Computed values

Compound	Space group	Functional	Result
Pb$_2$FePuO$_8$	Cmmm	r²SCAN+U	largest local spin moment inside an integration sphere 4.02 μB
CrRuIr$_2$	Pmm2	r²SCAN	largest local spin moment inside an integration sphere 2.23 μB
Fr$_2$MnV$_2$O$_6$Br$_2$	Cmm2	r²SCAN+U	largest local spin moment inside an integration sphere 4.06 μB
Ba$_2$GdPuO$_6$	Fm-3m	r²SCAN+U	largest local spin moment inside an integration sphere 6.82 μB
NaCo(SO4)2	C2/m	r²SCAN+U	largest local spin moment inside an integration sphere 3.03 μB
BaPdO(AsO$_4$)	C2/c	r²SCAN	largest local spin moment inside an integration sphere 0.20 μB; average spin splitting within 1 eV below the valence band maximum 0.026 eV; splitting between spin-up and spin-down bands averaged over the bottom 1 eV of empty states 0.017 eV; energy difference E$_{non}$-AM − E$_{AM}$ between the most stable non-altermagnetic and altermagnetic orders -0.2 meV per magnetic atom
Hf$_2$TiSe$_4$	C2/m	r²SCAN	largest local spin moment inside an integration sphere 1.14 μB
Fe$_4$Te$_3$Se	P1	r²SCAN+rVV10	largest local spin moment inside an integration sphere 3.03 μB
WCrRuPt	Pmmm	r²SCAN	largest local spin moment inside an integration sphere 2.07 μB
Sc$_3$CoZn	Fmmm	r²SCAN	largest local spin moment inside an integration sphere 0.55 μB
HfFe$_3$Si$_2$	C2/m	r²SCAN	largest local spin moment inside an integration sphere 2.54 μB
Cs$_3$Cr$_2$I$_9$	R-3c	r²SCAN+U+rVV10	largest local spin moment inside an integration sphere 3.17 μB; energy difference E$_{non}$-AM − E$_{AM}$ between the most stable non-altermagnetic and altermagnetic orders -8.1 meV per magnetic atom